DFT results

tetragonal Ge2 Mn1 Na2 Se6 [#140] / r2SCAN+rVV10 / electron effective mass m* 0.73 m_0
rhombohedral Cl9 Cs2 K1 Mn3 [#160] / r2SCAN+U+rVV10 / electron effective mass m* 6.80 m_0
tetragonal O8 P1 Sc2 V1 [#119], at 1.5 GPa / AM05 / electron effective mass m* 1.46 m_0
tetragonal Fe1 Hf2 P2 Pd1 [#115] / TPSS / electron effective mass m* 0.33 m_0
SnGeS3 [P21/c] / rVV10 / electron effective mass m* 0.76 m_0
RbKTe5 [Cm] / r2SCAN+rVV10 / electron effective mass m* 0.17 m_0
monoclinic As1 B5 P2 Sb2 [#5] / r²SCAN (remark: doubtful) / electron effective mass m* 0.29 m_0
monoclinic Cs1 Rb1 Te5 [#8] / r2SCAN+rVV10 / electron effective mass m* 0.26 m_0